r2SCAN with independent particles and r2SCAN+rVV10's gap, where absorption reaches 1 per μm gives orthorhombic dicalcium germanide (gap: own, wavelength: 589, thickness: 500) (remark: 0.46 eV above the gap) an E(α = 1 μm⁻¹) of 1.02 eV. r2SCAN with independent particles and HSE06's gap, where absorption reaches 1 per μm gives KAg2AsO4 (I-42m) (gap: HSE06, wavelength: 589, thickness: 500) (remark: by direct transitions alone, 1.01 eV above the indirect gap) an E(α = 1 μm⁻¹) of 2.89 eV.